* SrMgO₂ [P4/nmm, tetragonal], in the BaMgO₂ lattice: DFT (PBEsol) mean electronic relative permittivity 3.717, long-wavelength refractive index (mean over directions) 1.928, birefringence (extraordinary less ordinary index) 0.064, lowest optical phonon at the zone centre (negative if imaginary) 11.60 cm⁻¹
* K₂NaRhH₆ [P3̄m1, trigonal]: DFT (PBEsol) mean electronic relative permittivity 2.870, long-wavelength refractive index (mean over directions) 1.694, birefringence (extraordinary less ordinary index) -0.035
* Sc2Se2O6ClF [Pm]: r2SCAN+D3(BJ) mean electronic relative permittivity 3.201, long-wavelength refractive index (mean over directions) 1.789
* K₃AlGa₂Sb₃H₃ [Cm, monoclinic]: DFT (PBEsol) (remark: doubtful) mean electronic relative permittivity 8.227, long-wavelength refractive index (mean over directions) 2.868
* ScTlSnBr₆ [P312, trigonal], +1.5% axial strain in the [11̄00] direction: DFT (PBEsol) mean electronic relative permittivity 4.693, long-wavelength refractive index (mean over directions) 2.166
* K2ThSnSe3S [Pm]: r2SCAN meta-GGA mean electronic relative permittivity 5.928, long-wavelength refractive index (mean over directions) 2.435
* YLuGe₂O₇ [C2, monoclinic]: DFT (PBEsol) (remark: doubtful: the cells may differ in a second way, such as a distortion that only some of them made, so their differences needn't come from the stated change) mean electronic relative permittivity 3.600
* Ba₃CaSe₄ [Cmmm, orthorhombic]: DFT-LDA mean electronic relative permittivity 5.808, long-wavelength refractive index (mean over directions) 2.410